formula  space group  method  remark  result
CsSi3BP4  C2/m  vdW-DF-cx  -  volume of the conventional unit cell 815.0 Å³; number of atoms in the cell 36; volume per atom 22.64 Å³
Hg2GeF6  P-1  r2SCAN+rVV10  -  volume of the conventional unit cell (Z = 1) 136.0 Å³; volume per atom 15.11 Å³
Au3Pt  I4/mmm  r²SCAN  -  volume of the conventional unit cell 270.5 Å³; number of formula units Z 4
SiTe  P63mc  rev-vdW-DF2  -  volume of the conventional unit cell (Z = 2) 127.2 Å³
Ca6O2SiSn  Fm-3m  GGA-PBEsol  -  volume of the conventional unit cell 844.5 Å³; number of formula units Z 4; volume per atom 21.11 Å³
Fe  I4/mmm  DFT-LDA  doubtful  volume of the conventional unit cell 19.28 Å³; number of atoms in the cell 2
BCoTa  Pmmn  r²SCAN  -  volume of the conventional unit cell 325.2 Å³; number of atoms in the cell 30; volume per atom 10.84 Å³
ZnInAsSe  R3m  MACE-MPA-0 (machine-learned potential)  -  volume of the conventional unit cell (hexagonal axes) 322.4 Å³; number of atoms in the cell 12; volume per atom 26.87 Å³
Cs6Te2Tl  R-3m  GGA-PBE  -  volume of the conventional unit cell (hexagonal axes) 3349 Å³; number of formula units Z 6
HfO4Zr  Pmmn  GGA-PBE  -  volume of the conventional unit cell (12 atoms) 136.6 Å³
CaSb2Zn2  P-3m1  GGA-PBE  -  volume of the conventional unit cell 130.8 Å³; number of formula units Z 1
BaNaP  P63/mmc  r2SCAN+rVV10  -  volume of the conventional unit cell (Z = 2) 168.6 Å³
GaInO3  R3c  DFT-LDA  -  volume of the conventional unit cell (hexagonal axes) 324.3 Å³; number of formula units Z 6
Sr2CdO3  Immm  r²SCAN  -  volume of the conventional unit cell 188.0 Å³; number of formula units Z 2
L12 FeCu3  Pm-3m  rVV10  not the ground state  volume of the conventional unit cell 49.08 Å³; number of formula units Z 1
Ni2O3Pb  Cmmm  r²SCAN  -  volume of the conventional unit cell 161.8 Å³; number of formula units Z 2; volume per atom 13.48 Å³
Br3I3Ru2  Amm2  PBE+D3(BJ)  -  volume of the conventional unit cell (16 atoms) 457.5 Å³; volume per atom 28.59 Å³
Co2Ge4NiRu  Pm  GGA-PBEsol  -  volume of the conventional unit cell 106.5 Å³; number of formula units Z 1
B2Cr2Cu2O11  C2/m  GGA-PBE  -  volume of the conventional unit cell 514.1 Å³; number of formula units Z 2
LaN2Ti  P4/nmm  r²SCAN  -  volume of the conventional unit cell (Z = 2) 114.9 Å³
Ti2V6Zr  C2/m  SOGGA11  -  volume of the conventional unit cell 288.4 Å³; number of atoms in the cell 18
MgZnO2  Pmn21  rigid-ion Morse (force field)  -  volume of the conventional unit cell 94.76 Å³; number of atoms in the cell 8
NiPRu  F-43m  GGA-PBEsol  -  volume of the conventional unit cell (12 atoms) 151.2 Å³; volume per atom 12.60 Å³
LiPb2O2Cl  Cm  DFT-LDA  -  volume of the conventional unit cell 236.8 Å³; number of atoms in the cell 12
AsSeTe  C2/m  rev-vdW-DF2  -  volume of the conventional unit cell 672.2 Å³; number of atoms in the cell 24; volume per atom 28.01 Å³
Cu2FeNi  I-4m2  DFT-LDA  -  volume of the conventional unit cell (8 atoms) 85.26 Å³
CuPtSr2  Amm2  r²SCAN  -  volume of the conventional unit cell (Z = 2) 216.6 Å³
Al3CoGe2Sc3  P-62m  HSE  -  volume of the conventional unit cell (9 atoms) 150.7 Å³
As3In4Sb  Pmn21  r2SCAN+rVV10  -  volume of the conventional unit cell 474.4 Å³; number of formula units Z 2
Au  Fm-3m  EAM (force field)  -  volume of the conventional unit cell 67.92 Å³; number of atoms in the cell 4; volume per atom 16.98 Å³
MoRh2  Immm  HSE  -  volume of the conventional unit cell 84.09 Å³; number of formula units Z 2
Ni7V2  C2/m  r²SCAN  -  volume of the conventional unit cell 199.5 Å³; number of atoms in the cell 18